- IrSn2 (space group Fm-3m, no. 225): MACE-MPA-0 (machine-learned potential) volume of the unit cell (Z = 4) 261.8 Å³
- CaPbHf2O6 (space group I-42m, no. 121): PBE unit-cell volume 272.1 Å³, number of formula units Z 2